DFT results

DFT-r2SCAN gives rhombohedral BaCa6Mg (space group R-3m, no. 166) a daylight through a 10 nm film of 57 %, a width of hyperbolic range of 0.00 eV and a mean interband ε2 from 800 to 2500 nm of 33.

DFT-r2SCAN gives monoclinic Hf3MgN6Sc2 (space group C2/m, no. 12) a daylight through a 10 nm film of 92 %, a width of hyperbolic range of 0.00 eV and a mean interband ε2 from 800 to 2500 nm of 5.7.